| Compound | Space group | Method | Unit cell volume [Å³] | Number of formula units Z |
|---|---|---|---|---|
| Mg2TiO4 | Imma | PBEsol | 599.2 | 8 |